{"formula": "Ba4Pt intermetallic", "sg": "R-3m", "xc": "r²SCAN+rVV10", "a-axis plasma frequency [eV]": 0.89, "ωp,b [eV]": 0.89, "plasma frequency for light polarized along c [eV]": 0.78, "maximum plasma frequency over all directions [eV]": 0.89}